Calculated properties

hexagonal ScInSb$_2$ (P6$_3$/mmc) was studied in r2SCAN+rVV10, where its conventional cell volume (8 atoms) equals 217.2 Å³ and its volume per atom equals 27.15 Å³.